crystal & symmetry & method & result & expt. \\
\hline
LiTbRh2P2 & P-3m1 & DFT (r2SCAN) & density ρ 7.93 g cm⁻³; electronic DOS g(E$_F$) 0.34 per eV per atom & - \\
InNOSr & P6$_3$mc & DFT (r2SCAN) & density ρ 5.74 g cm⁻³; energy relative to competing phases 115 meV atom⁻¹; cohesive energy 4.38 eV atom⁻¹ & - \\
ClF$_2$P & P2$_1$/m & DFT (r2SCAN) & density ρ 1.97 g cm⁻³; energy relative to competing phases 37 meV atom⁻¹; cohesive energy 3.52 eV atom⁻¹ & - \\
LiTlSe & P4/nmm & r2SCAN+rVV10 & density ρ 6.81 g cm⁻³; energy relative to competing phases 32 meV atom⁻¹; cohesive energy 3.12 eV atom⁻¹ & - \\
lithium cadmium antimonide Li$_4$CdSb$_2$ & R3m & r2SCAN+rVV10 & density ρ 4.47 g cm⁻³; energy relative to competing phases -4 meV atom⁻¹; cohesive energy 2.53 eV atom⁻¹ & - \\
lead platinum iodide Pb$_2$PtI$_6$ & P2$_1$/c & r2SCAN+rVV10 & density ρ 7.03 g cm⁻³; cohesive energy 2.85 eV atom⁻¹ & - \\
RhSe2 & P42/mnm & DFT-PBEsol & density ρ 7.169 g cm⁻³; mean nearest-neighbour distance 2.431 Å; a 5.584 Å; c lattice constant 3.876 Å; mean bond length between the Se site and its 3 nearest neighbours 2.451 Å & RhSe2 (pyrite, Pa-3): density = 8.012 g/cm³ (powder, X-ray density) \\
lithium magnesium nickel oxide Li$_2$Mg$_5$Ni$_3$O$_{10}$ & P$\bar{1}$ & DFT (r2SCAN) & density ρ 4.40 g cm⁻³; energy relative to competing phases 21 meV atom⁻¹; cohesive energy 4.92 eV atom⁻¹ & - \\
Fe4O5 & Cmcm & DFT (r2SCAN) & density ρ 5.74 g cm⁻³; energy relative to competing phases 91 meV atom⁻¹; cohesive energy 5.16 eV atom⁻¹ & - \\
potassium zirconium oxide KZrO$_2$ & R$\bar{3}$m & DFT (r2SCAN) & density ρ 4.77 g cm⁻³; energy relative to competing phases 189 meV atom⁻¹; cohesive energy 5.67 eV atom⁻¹; electronic DOS g(E$_F$) 0.34 per eV per atom & - \\
potassium lead chloride KPbCl$_3$ & R$\bar{3}$ & r2SCAN+rVV10 & density ρ 3.55 g cm⁻³; energy relative to competing phases 51 meV atom⁻¹; cohesive energy 3.35 eV atom⁻¹ & - \\
cesium thallium selenide Cs$_2$Tl$_4$Se$_3$ & P$\bar{1}$ & r2SCAN+rVV10 & density ρ 6.92 g cm⁻³; energy relative to competing phases 25 meV atom⁻¹; cohesive energy 2.87 eV atom⁻¹ & - \\